AlSi2SrZn2 [P-3m1]
functional: GGA-PBEsol
bulk modulus: 63 GPa

La3O7Ti2 [Fmmm]
functional: r2SCAN+U
bulk modulus: 167 GPa

YScMg6 [P4/mmm]
functional: r2SCAN meta-GGA
bulk modulus: 44 GPa

CrI3 [C2/m]
functional: r2SCAN+U+rVV10
bulk modulus: 17 GPa

La2Rh4Pb3 [Cmce]
functional: r2SCAN+rVV10
bulk modulus: 115 GPa

Ag3MnS4 [I-42m]
functional: r2SCAN meta-GGA
bulk modulus: 62 GPa

CrK2O3 [C2/c]
functional: r2SCAN+U
bulk modulus: 61 GPa

S3V2 [P21/m]
functional: r2SCAN meta-GGA
bulk modulus: 74 GPa

CuRhSi2Zr [I-4m2]
functional: r2SCAN meta-GGA
bulk modulus: 179 GPa

YbZn11 [I41/amd]
functional: r2SCAN meta-GGA
bulk modulus: 90 GPa

Mn5NbV4 [P4/mmm]
functional: r2SCAN meta-GGA
bulk modulus: 104 GPa

Ti3O5 [C2/m]
functional: r2SCAN+U
bulk modulus: 138 GPa

GaIrMo4Nb2 [Pm]
functional: GGA-PBEsol
bulk modulus: 248 GPa

LiO8Pa3 [Pm-3m]
functional: r2SCAN meta-GGA
bulk modulus: 195 GPa

FeIrPdRh [P4mm]
functional: r2SCAN meta-GGA
bulk modulus: 233 GPa

orthorhombic-II HfO2
functional: r2SCAN meta-GGA
bulk modulus: 251 GPa
experiment: bulk modulus 340 GPa (PbCl2 type)

diopside (CaMgO6Si2)
functional: BLYP
bulk modulus: 90 GPa
experiment: bulk modulus 114 GPa (298 K, adiabatic)

AsMnRu2 [Fm-3m]
functional: r2SCAN meta-GGA
bulk modulus: 224 GPa

ordered YTe0.75S0.25 [R-3m]
functional: r2SCAN+rVV10
bulk modulus: 73 GPa

rock-salt SnTe [Fm-3m]
functional: PBEsol, Reuss's bound at 300 K, on the crystal relaxed again in that
bulk modulus: 44 GPa
experiment: bulk modulus 43.5 GPa (cubic, 300 K)

Ag8GaZn2 [C2/m]
functional: r2SCAN meta-GGA
bulk modulus: 102 GPa

CaLa5S8 [I-4]
functional: GGA-PBEsol
bulk modulus: 79 GPa

YSc2Pd3 [P4/mmm]
functional: PET-OMat-S (machine-learned potential)
bulk modulus: 101 GPa

AlMn3N [Pm-3m]
functional: r2SCAN meta-GGA
bulk modulus: 133 GPa